Calculated properties

DFT-r2SCAN run on intermetallic Ba3Cu2 (space group #187) finished: volume = 41.8 Å³/atom